{"formula": "Ta2Al3 intermetallic", "sg": "C2/m", "xc": "r2SCAN", "imaginary dielectric function ε2 (interband only) at 3 eV": 16, "imaginary dielectric function ε2 (interband only) at 5 eV": 13}
{"formula": "Mg6Pd2Au intermetallic", "sg": "P4_2/mnm", "xc": "r2SCAN", "imaginary dielectric function ε2 (interband only) at 3 eV": 6.5, "imaginary dielectric function ε2 (interband only) at 5 eV": 2.8}
{"formula": "SrCaInSn intermetallic", "sg": "F-43m", "xc": "r2SCAN", "imaginary dielectric function ε2 (interband only) at 3 eV": 7.6, "imaginary dielectric function ε2 (interband only) at 5 eV": 4.8}
{"formula": "CaCu2In5", "sg": "Immm", "xc": "r2SCAN", "imaginary dielectric function ε2 (interband only) at 3 eV": 12, "imaginary dielectric function ε2 (interband only) at 5 eV": 4.0}
{"formula": "SrAg4Zn2 intermetallic", "sg": "I4/mmm", "xc": "r2SCAN", "imaginary dielectric function ε2 (interband only) at 0.5 eV": 72, "imaginary dielectric function ε2 (interband only) at 0.75 eV": 52, "imaginary dielectric function ε2 (interband only) at 1 eV": 38, "imaginary dielectric function ε2 (interband only) at 1.25 eV": 27, "imaginary dielectric function ε2 (interband only) at 1.5 eV": 28, "imaginary dielectric function ε2 (interband only) at 2 eV": 13}
{"formula": "Ca2Ir4GaP3", "sg": "P-4m2", "xc": "r2SCAN", "imaginary dielectric function ε2 (interband only) at 3 eV": 11, "imaginary dielectric function ε2 (interband only) at 5 eV": 8.0}
{"formula": "La6Sb2As3Se", "sg": "C2/m", "xc": "r2SCAN+rVV10", "imaginary dielectric function ε2 (interband only) at 3 eV": 9.0, "imaginary dielectric function ε2 (interband only) at 5 eV": 7.7}
{"formula": "Ca2Pd3AuAl4", "sg": "P-4m2", "xc": "r2SCAN", "imaginary dielectric function ε2 (interband only) at 3 eV": 4.3, "imaginary dielectric function ε2 (interband only) at 5 eV": 5.3}
{"formula": "TiAl intermetallic", "sg": "Pmma", "xc": "r2SCAN", "imaginary dielectric function ε2 (interband only) at 0.5 eV": 66, "imaginary dielectric function ε2 (interband only) at 0.75 eV": 35, "imaginary dielectric function ε2 (interband only) at 1 eV": 29, "imaginary dielectric function ε2 (interband only) at 1.25 eV": 29, "imaginary dielectric function ε2 (interband only) at 1.5 eV": 21, "imaginary dielectric function ε2 (interband only) at 2 eV": 21}
{"formula": "ZrTi2Mn intermetallic", "sg": "Immm", "xc": "r2SCAN", "imaginary dielectric function ε2 (interband only) at 3 eV": 20, "imaginary dielectric function ε2 (interband only) at 5 eV": 11}
{"formula": "BaPt2Ga intermetallic", "sg": "Pmmn", "xc": "r2SCAN", "imaginary dielectric function ε2 (interband only) at 0.5 eV": 37, "imaginary dielectric function ε2 (interband only) at 0.75 eV": 17, "imaginary dielectric function ε2 (interband only) at 1 eV": 17, "imaginary dielectric function ε2 (interband only) at 1.25 eV": 20, "imaginary dielectric function ε2 (interband only) at 1.5 eV": 19, "imaginary dielectric function ε2 (interband only) at 2 eV": 15}
{"formula": "platinum boride (Pt3B)", "sg": "Imm2", "xc": "r2SCAN", "imaginary dielectric function ε2 (interband only) at 0.5 eV": 58, "imaginary dielectric function ε2 (interband only) at 0.75 eV": 47, "imaginary dielectric function ε2 (interband only) at 1 eV": 41, "imaginary dielectric function ε2 (interband only) at 1.25 eV": 31, "imaginary dielectric function ε2 (interband only) at 1.5 eV": 25, "imaginary dielectric function ε2 (interband only) at 2 eV": 16}